First-principles data

| Crystal | Symmetry | Method | Remark | Result |
|---|---|---|---|---|
| diamond-cubic Ge | Fd-3m | SevenNet-0 (machine-learned potential) | - | conventional cell volume (8 atoms) 190.2 Å³; volume per atom 23.77 Å³ |
| La2HfRuAs2O2 | P-4m2 | TM | - | volume of the conventional unit cell (Z = 1) 150.7 Å³ |
| V4I3Br5 | Cm | MACE-MPA-0+D3(BJ) (machine-learned potential) | not the ground state | unit cell volume 688.6 Å³; number of formula units Z 2 |
| In5P3As2 | R3m | GFN1-xTB (tight binding) | - | cell volume (hexagonal axes) 813.4 Å³; number of formula units Z 3 |
| Sn2SSe3 | Pmn21 | r2SCAN+D3(BJ) | - | cell volume 306.6 Å³; number of formula units Z 2 |
| AlB2-type scandium diboride | P6/mmm | PET-MAD-S 1.6 (machine-learned potential) | - | cell volume V (3 atoms) 30.14 Å³ |
| MgCdPbHgSe4 | I-4 | DFT (PBEsol) | - | conventional cell volume 483.2 Å³; number of atoms in the cell 16 |
| Zr3C2N | P-3m1 | DFT (r2SCAN) | - | volume of the unit cell 76.56 Å³; number of atoms in the cell 6 |
| Hf2TaSe3Te3 | P1 | r2SCAN+D3(BJ) | - | cell volume V 243.4 Å³; number of formula units Z 1 |
| Ba3P14 | P21/c | DFT (r2SCAN) | - | conventional cell volume (34 atoms) 881.6 Å³ |
| Ni2In2SnSb | P-4m2 | DFT (r2SCAN) | - | cell volume (Z = 1) 119.5 Å³ |
| LiSbTe2 | R-3m | DFT (PBEsol) | - | volume of the unit cell (hexagonal axes) 328.4 Å³; number of atoms in the cell 12 |
| Rb2Au3Tl | Pmma | r2SCAN+rVV10 | - | conventional cell volume 345.2 Å³; number of formula units Z 2 |
| Ba6In2P | P21/c | DFT (r2SCAN) | - | unit cell volume (Z = 2) 849.8 Å³ |
| CaSb4O4(SO4)2(OH)2·2H2O | C2/c | r2SCAN+rVV10 | - | volume of the conventional unit cell 1369 Å³; number of formula units Z 4 |
| Na3Sn2C16 | C2/m | r2SCAN+rVV10 | - | volume of the unit cell (42 atoms) 572.5 Å³; volume per atom 13.63 Å³ |
| Te2SbAsI2 | Pm | HSE06+D3(BJ) | - | volume of the unit cell 194.0 Å³; number of atoms in the cell 6 |
| CdMg5O6 | R3 | MACE-MPA-0 (machine-learned potential) | - | unit-cell volume (hexagonal axes, 36 atoms) 461.1 Å³; volume per atom 12.81 Å³ |
| AcTaO4 | Cmc2_1 | DFT (r2SCAN) | - | conventional cell volume (Z = 4) 341.5 Å³; volume per atom 14.23 Å³ |
| ordered Cd0.5Zn0.5Se0.5Te0.5 | R3m | PBEsol0 | - | conventional cell volume (hexagonal axes) 333.2 Å³; number of atoms in the cell 12 |
| Ru3Sn7 | Im-3m | BLYP | - | unit cell volume (40 atoms) 907.6 Å³ |
| BaSrHf2O6 | Imm2 | PW91 | - | unit cell volume 289.1 Å³; number of formula units Z 2 |
| FeCuPd8Pt | Cm | DFT (PBEsol) | - | cell volume (22 atoms) 310.4 Å³ |
| Cd2BiPO6 | Cmc2_1 | DFT (r2SCAN) | - | volume of the conventional unit cell (40 atoms) 539.2 Å³; volume per atom 13.48 Å³ |
| InTe | P63/mmc | MACE-MPA-0 (machine-learned potential) | - | unit-cell volume (Z = 2) 126.6 Å³ |
| AgCdAlTe3 | I-42d | DFT (r2SCAN) | - | unit cell volume 1543 Å³; number of formula units Z 8 |
| BaCa2I6 | P-31m | DFT (PBEsol) | - | cell volume V 396.1 Å³; number of formula units Z 1 |
| Pb5C4Ge | R3m | DFT (LDA) | - | unit cell volume (hexagonal axes, 30 atoms) 576.6 Å³ |
| Sr8Ca2O9 | R-3m | DFT (r2SCAN) | - | cell volume (hexagonal axes) 1020 Å³; number of formula units Z 3 |
| Th6O3N3Te8 | Amm2 | r2SCAN+rVV10 | - | unit cell volume (40 atoms) 940.8 Å³ |
| Co2(AsO4)F | I4_1/amd | r2SCAN+rVV10 | - | unit cell volume (32 atoms) 386.6 Å³ |
| rock-salt lanthanum monotelluride | - | DFT (PBEsol) | - | volume of the unit cell (Z = 4) 260.9 Å³ |